Calculated properties

* Sn₃Te [P4/mmm]: r2SCAN+rVV10 (remark: 59% if the elements aren't told apart) share of the equilibrium shape on its main form of face 41 %